Computed values

When CoSeO₃·H₂O [P2₁/c, no. 14] is calculated with r2SCAN+U+rVV10 shifted to the HSE06 gap, the long-wavelength refractive index is 1.82, the optical dielectric constant is 3.30, the refractive index n (λ = 589 nm) is 1.85, the Δn (long-wavelength limit) is 0.150, the birefringence Δn at 589 nm is 0.160 and the Abbe coefficient is 37.

When Al replacing Zr (AlZr) in TiZr₃O₈ [I-42m, no. 121] (Wyckoff position 4d (0, 0.5, 0.25)) is calculated with r2SCAN with HSE06 band edges (remark: further charges may be stable), the number of unpaired electrons in the +2 charge state is 1 and the number of unpaired electrons in the -1 charge state is 0.00.